[HSE] ordered Mo0.5W0.5Si2 in P4/nmm, tetragonal (remark: doubtful: it includes the strain energy of another functional's geometry): ΔE_f = -0.46 eV atom⁻¹
[r²SCAN+rVV10] 1T'-MoTe2 (001) on cubic rubidium hexachloroplumbate (111) (remark: this method failed a lab check: work of separation): work of separation (WoS) = 0.28 J m⁻²
[r²SCAN] AgAl3As2Se2 in P-4m2: pressure coefficient of the highest-frequency mode = 5.5 cm-1/GPa, mode Grüneisen parameter γ of the highest optical phonon = 0.91, minimum mode Grüneisen parameter for frequencies at or above 50 cm-1 = -0.8, bulk modulus (K) = 66 GPa
[r²SCAN] TiZnO3 in R-3c, rhombohedral: bulk modulus K = 220 GPa